[DFT (r2SCAN)] RhIr3 [I4/mmm], partner: sapphire(0001), face: (0 0 1): r2SCAN-calculated adhesion work of the interface with (0001) sapphire = 1.26 J/m², wetting ratio W_a/W_c on α-Al₂O₃(0001) from the r2SCAN meta-GGA = 0.21